DFT results

compound & case & functional & remark & result \\
\hline
amorphous ZrO2 & interstitial C, mean over sites & HSE06 & this method missed its lab check; a learned potential made the glass; only 2 of 6 sites gave a value & vertical level above valence band (charge +2 to +1) 4.98 eV; vertical level below conduction band (charge +2 to +1) 0.23 eV; vertical level above valence band (charge 0 to -1) 4.72 eV; vertical level below conduction band (charge 0 to -1) 0.39 eV \\
amorphous InGaZnO4 & In on Ga's site, mean over sites & HSE06 & this method missed its lab check; a learned potential made the glass & vertical level above valence band (charge +1 to 0) 1.69 eV; vertical level below conduction band (charge +1 to 0) 1.07 eV \\